Calculated properties

With r2SCAN meta-GGA, we obtain for NiRhZnZr [#119] a bulk modulus of 173 GPa.